Computed values

- rhombohedral Hf2AgZn16 (R3m): DFT (r2SCAN) formation energy relative to the convex hull 20 meV per atom, cohesive energy Ec 2.19 eV per atom, electronic DOS g(EF) 0.21 per eV per atom, band-structure Sommerfeld coefficient γ_band 9.3 mJ/(mol K²), density 8.97 g/cm³, formation energy with SOC -0.125 eV per atom
- orthorhombic La5NiZn2 (Pbam): DFT (r2SCAN) formation energy relative to the convex hull 30 meV per atom, cohesive energy Ec 3.63 eV per atom, electronic DOS g(EF) 0.78 per eV per atom, band-structure Sommerfeld coefficient γ_band 14.72 mJ/(mol K²), density 6.34 g/cm³